compound  space group  functional  result
Mo2VSi2  P4/mbm  PBEsol  volume of the conventional unit cell 137.2 Å³; number of atoms in the cell 10; volume per atom 13.72 Å³
nickel boride NiB  Cmcm  PBEsol  volume of the conventional unit cell 62.72 Å³; number of atoms in the cell 8; volume per atom 7.840 Å³
ordered Sn0.5Ge0.5Sb2Te4  C2/m  rev-vdW-DF2  volume of the conventional unit cell (28 atoms) 891.3 Å³
Ca2I2O7  C2/m  r²SCAN  volume of the conventional unit cell 383.2 Å³; number of atoms in the cell 22